Simulation summary

MgCd4O5 (Cm, No. 8) by PBEsol -> cell volume V 306.0 Å³, number of formula units Z 2
PdPt5NiSn (Pmmm) by PBEsol -> volume of the unit cell 119.6 Å³, number of formula units Z 1, volume per atom 14.95 Å³
BaSrPt2Pb6 (Amm2) by PET-OMAD-S (machine-learned potential) -> volume of the conventional unit cell (20 atoms) 581.0 Å³
Zr6C3O2 (C2/m) by MACE-MPA-0 (machine-learned potential) -> cell volume V 306.3 Å³, number of formula units Z 2
NiPtF6 (R-3, No. 148) by r2SCAN+U -> unit cell volume (hexagonal axes) 287.0 Å³, number of atoms in the cell 24
atokite (Pd3Sn) by PBEsol -> volume of the unit cell 62.76 Å³, number of formula units Z 1
Cs3AcNp2O9 (P-3m1, No. 164) by r2SCAN -> conventional cell volume 269.2 Å³, number of atoms in the cell 15
Mg2PbSnS4 (Cmmm) by LDA -> volume of the unit cell (16 atoms) 335.4 Å³
CoSc9Al2Ta3Nb9O48 (P1) by r2SCAN -> conventional cell volume (Z = 1) 814.3 Å³
Ag5CuSb2 (Pm) by PET-MAD-S 1.6 (machine-learned potential) -> volume of the unit cell (Z = 1) 149.8 Å³, volume per atom 18.72 Å³
ScBN2 (P3m1, No. 156) by PBEsol -> volume of the unit cell (Z = 1) 39.97 Å³
ZrTi2SSe5 (P3m1, No. 156) by r2SCAN+rVV10 -> volume of the conventional unit cell (Z = 1) 205.3 Å³
SrYAuSe2S (Pm, No. 6) by HSE06 -> volume of the conventional unit cell 304.8 Å³, number of formula units Z 2, volume per atom 25.40 Å³
chalcopyrite zinc germanium phosphide (I-42d, No. 122) by r2SCANh -> unit cell volume 317.6 Å³, number of atoms in the cell 16
GdCuAl (P-62m) by r2SCAN -> cell volume V 173.6 Å³, number of formula units Z 3, volume per atom 19.29 Å³
Cs2PtH6 (Fm-3m, No. 225) by r2SCAN+rVV10 -> cell volume V (36 atoms) 697.0 Å³